First-principles data

When tetragonal ReLa2O5 (space group #87) is calculated with PET-OMAD-S (machine-learned potential), the unit cell volume (Z = 4) is 485.5 Å³.
We ran DFT (r2SCAN) on CdAs2 (space group P21/c) and found that its cell volume V is 660.8 Å³ and its number of formula units Z is 8.
When hexagonal Co19Nd5B6 (space group #191) is calculated with DFT (r2SCAN), the unit cell volume (30 atoms) is 373.8 Å³.
When tetragonal Ag2Mg2Sr (space group #139) is calculated with PET-OMat-S (machine-learned potential), the unit cell volume is 254.5 Å³, the number of atoms in the cell is 10 and the volume per atom is 25.45 Å³.
We ran DFT (r2SCAN) on Fe3Sn (space group Pm-3m) and found that its volume of the conventional unit cell is 56.00 Å³, its number of formula units Z is 1 and its volume per atom is 14.00 Å³.
When Nb3Te4 (space group P63/m) is calculated with DFT-PBEsol, the cell volume V (Z = 2) is 353.9 Å³.
When Ga2AlInO6 (space group R3) is calculated with DFT-PBE, the unit cell volume (hexagonal axes, 30 atoms) is 312.8 Å³ and the volume per atom is 10.43 Å³.
We ran DFT (LDA) on orthorhombic AlTa3 (space group #63) and found that its unit cell volume (Z = 4) is 267.5 Å³.
We ran DFT-PBEsol on tetragonal ordered Ga0.5In0.5N (space group #123) and found that its cell volume V (4 atoms) is 44.78 Å³.
We ran r²SCAN+U on Ba8Cu4(AsO4)7(PO4) (space group Pm) and found that its cell volume V (Z = 1) is 889.2 Å³.
When tetragonal Co5Ta4Sb5 (space group #82) is calculated with DFT (r2SCAN), the volume of the conventional unit cell is 507.1 Å³, the number of formula units Z is 2 and the volume per atom is 18.11 Å³.
We ran DFT-PBEsol on tetragonal Cu3Ni4 (space group #139) and found that its unit cell volume (Z = 2) is 151.3 Å³ and its volume per atom is 10.81 Å³.
When rhombohedral NiCoGeSi3 (space group #160) is calculated with MACE-MPA-0 (machine-learned potential), the unit cell volume (hexagonal axes, Z = 3) is 247.7 Å³.
We ran EAM (force field) on MoPtNi2 (space group I-4m2) and found that its volume of the conventional unit cell is 103.0 Å³ and its number of atoms in the cell is 8.
When cubic FeLiCs2Cl6 (space group #225) is calculated with PET-OMat-S (machine-learned potential) (remark: not the ground state), the unit cell volume (Z = 4) is 1090 Å³ and the volume per atom is 27.25 Å³.
We ran MACE-MPA-0 (machine-learned potential) on ZrTaV10 (space group C2/m) and found that its cell volume (Z = 2) is 351.0 Å³ and its volume per atom is 14.63 Å³.
We ran DFT (r2SCAN) on tetragonal CaSr4Ba (space group #123) and found that its unit-cell volume is 330.7 Å³ and its number of atoms in the cell is 6.
We ran DFT-PBEsol on monoclinic CrYLaN4 (space group #11) and found that its cell volume V (14 atoms) is 196.1 Å³ and its volume per atom is 14.00 Å³.
We ran DFT (r2SCAN) on rhombohedral Nb3Hf5Sc2C10 (space group #166) and found that its unit cell volume (hexagonal axes) is 724.2 Å³ and its number of formula units Z is 3.
When cubic TaO (space group #221) is calculated with SCAN, the volume of the conventional unit cell (6 atoms) is 73.84 Å³.
When cubic Pd2Te (space group #225) is calculated with DFT (r2SCAN), the volume of the unit cell is 241.6 Å³ and the number of atoms in the cell is 12.
When tetragonal NbHf2AlO8 (space group #119) is calculated with hybrid DFT (HSE06), the cell volume V (24 atoms) is 286.5 Å³.
We ran PBE+D3 on tetragonal Mn2B and found that its cell volume is 103.8 Å³, its number of formula units Z is 4 and its volume per atom is 8.650 Å³.
When monoclinic Li3FeCO7P (space group #11) is calculated with r²SCAN+U, the unit cell volume (26 atoms) is 265.2 Å³ and the volume per atom is 10.20 Å³.